Simulation summary

La2Pd4InSn in P-3m1, no. 164; r2SCAN meta-GGA; energy above the convex hull 16 meV/atom; cohesive energy of the solid 4.60 eV atom⁻¹; DOS at the Fermi level 0.52 per eV per atom; Sommerfeld parameter γ from the bare DOS at EF 9.84 mJ/(mol K²); density ρ 8.80 g/cc; SOC-corrected formation energy -0.861 eV atom⁻¹
La3PI3 in I4132, no. 214; r2SCAN+rVV10; energy above the convex hull 0.0 meV/atom; cohesive energy of the solid 4.66 eV atom⁻¹; DOS at the Fermi level 0.59 per eV per atom; Sommerfeld parameter γ from the bare DOS at EF 9.73 mJ/(mol K²); density ρ 5.69 g/cc; SOC-corrected formation energy -1.703 eV atom⁻¹